Simulation summary

According to r2SCAN+rVV10, C9H10N4O2 in P-1, triclinic has a pressure derivative of the band gap of -141 meV/GPa, a calculated band gap volume deformation potential of 1.81 eV, a calculated change in the smallest direct energy gap per unit volumetric strain of 1.81 eV and a bulk modulus −V(∂P/∂V) of 12.8 GPa.
At the r2SCAN meta-GGA level, Cu2GeHgS2Se2 in Fmm2, orthorhombic shows a pressure derivative of the band gap of 25.2 meV/GPa, a calculated band gap volume deformation potential of -1.73 eV, a calculated change in the smallest direct energy gap per unit volumetric strain of -1.87 eV and a bulk modulus −V(∂P/∂V) of 68.8 GPa.
Measurements on V2O3 (R-3c) find a bulk modulus of 173.5 GPa. According to r2SCAN+U, vanadium(III) oxide in C2/c, monoclinic has a pressure derivative of the band gap of -11.9 meV/GPa, a calculated band gap volume deformation potential of 2.55 eV, a calculated change in the smallest direct energy gap per unit volumetric strain of 1.88 eV, a logarithmic volume derivative of the magnetic moment of 0.42 and a bulk modulus −V(∂P/∂V) of 215 GPa.
At the r2SCAN+U level, manganese metagermanate ilmenite shows a pressure derivative of the band gap of 18.6 meV/GPa, a calculated band gap volume deformation potential of -3.37 eV, a calculated change in the smallest direct energy gap per unit volumetric strain of -3.38 eV, a logarithmic volume derivative of the magnetic moment of 0.10 and a bulk modulus −V(∂P/∂V) of 181 GPa.